Within r²SCAN, InAs(001) covered by TaS2 is found to have an interface energy of 0.17 J/m².
Sr on SiGe(110) was studied in r²SCAN, where its interface energy equals -0.829 J/m².
ZnO(000-1) covered by TiGa3 was studied in r²SCAN, where its interface energy equals -1.39 J/m².
GaN(0001) covered by C49-TiSi2 was studied in r²SCAN, where its interface energy equals 0.84 J/m².
GaN(0001) covered by Eu was studied in r²SCAN, where its interface energy equals 0.48 J/m².
Ga2AsSb(001) covered by Sn was studied in r²SCAN, where its interface energy equals 0.43 J/m².
BeTe(001) covered by K was studied in r²SCAN, where its interface energy equals -1.79 J/m².
Si(110) covered by ScB12 was studied in r²SCAN, where its interface energy equals 1.29 J/m².
Within r²SCAN, AlGaN2(000-1) covered by ScRh3 is found to have an interface energy of 0.56 J/m².
Within r²SCAN, GaP(001) covered by ScPd3 is found to have an interface energy of 0.48 J/m².
GaN(000-1) covered by Pd2Ge was studied in r²SCAN, where its interface energy equals 1.84 J/m².
β-Ga2O3(001) covered by La2Ni3 was studied in r²SCAN, where its interface energy equals -4.46 J/m².
InGaAs2(001) covered by CoGa3 was studied in r²SCAN, where its interface energy equals 0.81 J/m².
Within r²SCAN, AlAs(001) covered by Pb is found to have an interface energy of 0.69 J/m².
Within r²SCAN, TiAl on GaN(000-1) is found to have an interface energy of -0.64 J/m².
Within r²SCAN, Ge(110) covered by Zr3Cu4Si2 is found to have an interface energy of 0.37 J/m².
Within r²SCAN, Er3Si5 on 6H-SiC(000-1) is found to have an interface energy of 1.22 J/m².
β-Ga2O3(001) covered by Ca2N was studied in r²SCAN, where its interface energy equals -3.65 J/m².
Ga2AsP(001) covered by TaSi2 was studied in r²SCAN, where its interface energy equals 1.64 J/m².
Within r²SCAN, AlN(000-1) covered by LaNi3 is found to have an interface energy of 1.20 J/m².
Within r²SCAN, 3C-SiC(001) covered by LaZn5 is found to have an interface energy of 1.80 J/m².
Within r²SCAN, ZrIr3 on Ge(001) is found to have an interface energy of 0.35 J/m².
6H-SiC(000-1) covered by ZrB2 was studied in r²SCAN, where its interface energy equals 1.42 J/m².
Within r²SCAN, WSi2 on BP(001) is found to have an interface energy of 1.92 J/m².
RhSn2 on AlN(000-1) was studied in r²SCAN, where its interface energy equals 1.98 J/m².
Within r²SCAN, O-terminated diamond(001) covered by HfSi is found to have an interface energy of -3.88 J/m².
Si(001) covered by NiSi, with Mo segregation was studied in r²SCAN, where its interface energy equals 1.27 J/m².
ZnO(10-10) covered by AuSn was studied in r²SCAN, where its interface energy equals -0.01 J/m².
InP(110) covered by LaSi2 was studied in r²SCAN, where its interface energy equals -0.52 J/m².
Within r²SCAN, TaB2 on AlN(0001) is found to have an interface energy of 1.53 J/m².
SiGe(110) covered by CuS2 was studied in r²SCAN, where its interface energy equals -0.26 J/m².
ZnSe(001) covered by PtSi was studied in r²SCAN, where its interface energy equals 1.03 J/m².